1. Nb3Ni5Sb5 [Imm2]: PBE cell volume (Z = 2) 521.8 Å³
2. β′-AgZn: PBE cell volume 32.34 Å³, number of formula units Z 1
3. CdZnS2 [P-4m2]: PET-OMAD-S (machine-learned potential) cell volume 87.35 Å³, number of formula units Z 1
4. BeGaB [F-43m]: PBEsol cell volume (Z = 4) 122.1 Å³